Task: estimate the DFT-PBEsol result for AlGaAs2O8 in No. 119.
Answer: mean electronic relative permittivity 4.149 and long-wavelength refractive index (mean over directions) 2.037

Q: What does DFT-r2SCAN give for Sc2Pt4InSi in No. 38?
A: The permittivity at 633 nm (ε1) is 5.1 and the permittivity at 633 nm (ε2) is 18.

Q: What does DFT-r2SCAN give for diiron arsenide in No. 129?
A: The density of states within about 0.4 eV of the Fermi level is 0.572 states/eV per atom, the spin polarisation near the Fermi level is -36.15 % and the largest spin moment on one atom is 2.958 μB.
When it is measured, the ordered moment is 1.28 μB (Cu2Sb type, for Fe, site M(I)).

Task: estimate the r²SCAN shifted to the HSE06 gap result for ordered Mg0.5Zn0.5O in No. 26.
Answer: refractive index at long wavelengths 1.77, electronic permittivity 3.12, refractive index at 589 nm 1.80, birefringence at long wavelengths 0.012, birefringence at 589 nm 0.014 and Abbe number 29

Q: What does DFT-r2SCAN give for In2O3 in C2/m?
A: The lowest optical phonon at the zone centre (negative if imaginary) is 67.29 cm⁻¹, the mean electronic relative permittivity is 4.852 and the long-wavelength refractive index (mean over directions) is 2.203.
Experimentally, In2O3 (Ia-3) has an electronic permittivity of 4.08 (single crystal) and a refractive index of 1.958.

Task: estimate the r²SCAN+rVV10 with HSE06 band edges result for the trigonal SrZn2As2(0001)/hexagonal Sr3GaN3(0001) heterojunction.
Answer: valence offset (film less substrate) 1.49 eV and conduction offset (film less substrate) 1.16 eV

Task: estimate the r²SCAN+U result for CsGdCoO3 in Cmcm.
Answer: electron density of states mass 1.8 m_e, effective density of conduction states at 300 K 6.3e+19 per cm³, distance to the next conduction band of its spin 0.84 eV, distance to the conduction bottom of the other spin 1.26 eV, hole mass 2.1 m_e and hole density of states mass 2.6 m_e

Task: estimate the DFT-PBEsol result for Sn2CN4 in No. 41.
Answer: theoretical band gap 1.72 eV

Q: What does DFT-r2SCAN give for rock-salt scandium(III) nitride in No. 225?
A: The highest polar longitudinal frequency is 655 cm-1.
In experiments on ScN (Fm-3m), the zone-centre LO phonon is 677 cm⁻¹ (film).

Q: What does r²SCAN with HSE06 band edges give for S vacancy in MgS in R3m (site 3a at 0 0 0.31)?
A: The emission width at 300 K (hole capture at charge +1) is 0.65 eV.

Task: estimate the r²SCAN+rVV10 result for Tl2HgBe2F8 in No. 166.
Answer: volume 13.8 Å³ per atom

Q: What does r²SCAN+U give for ZrV3O9 in No. 9?
A: The field gradient Vzz (Zr) is -1.70 ×10²¹ V/m², the field gradient's asymmetry (Zr) is 0.48, the quadrupole coupling size (Zr) is 7.24 MHz and the highest NQR line (Zr) is 2.08 MHz.